DFT results

Al<sub>2</sub>BiSb in I-42d, no. 122 by HSE06 + spin-orbit coupling → Seebeck coefficient S<sub>a</sub> of the undoped material at 600 K -453 μV K⁻¹, Seebeck coefficient S<sub>a</sub> of the undoped material at 900 K -284 μV K⁻¹, undoped c-axis Seebeck coefficient at 600 K -432 μV K⁻¹, undoped c-axis Seebeck coefficient at 900 K -247 μV K⁻¹
KCuHfS<sub>3</sub> in Cmcm, no. 63 by r²SCAN + spin-orbit coupling (remark: The undoped crystal's own electrons and holes change the coefficient by 10 μV/K or more up to 10¹⁸ per cm³ at 900 K, and the second set's often at heavier doping and lower temperature too. Those values hang on the gap, and on giving electrons and holes the same relaxation time. r2SCAN usually makes a gap too narrow. HSE06 gives these bands a gap of 1.64 eV) → Seebeck coefficient S of the undoped material at 600 K -25 μV K⁻¹, Seebeck coefficient S of the undoped material at 900 K -45 μV K⁻¹
La<sub>3</sub>NS<sub>3</sub> in Pnma, no. 62 by r²SCAN + spin-orbit coupling → Seebeck coefficient S of the undoped material at 900 K -756 μV K⁻¹
CaY<sub>2</sub>Te<sub>4</sub> in P2/m, no. 10 by HSE06 + spin-orbit coupling → Seebeck coefficient S of the undoped material at 600 K -121 μV K⁻¹, Seebeck coefficient S of the undoped material at 900 K -122 μV K⁻¹